Computed values

Compound & Symmetry & Theory & Result \\
\hline
orthorhombic Ga$_{5}$Co$_{6}$Ta & Cmmm & DFT (r2SCAN) & energy above hull 22 meV/atom; cohesive energy 4.44 eV/atom; states at Fermi level 0.31 per eV per atom; unenhanced Sommerfeld coefficient 8.8 mJ/(mol K²); density 10.04 g/cm³; formation energy with spin-orbit coupling -0.228 eV/atom \\
Ba2Co5Ge4 & C2/m & DFT (r2SCAN) & energy above hull 76 meV/atom; cohesive energy 4.20 eV/atom; states at Fermi level 0.46 per eV per atom; unenhanced Sommerfeld coefficient 12.0 mJ/(mol K²); density 6.68 g/cm³ \\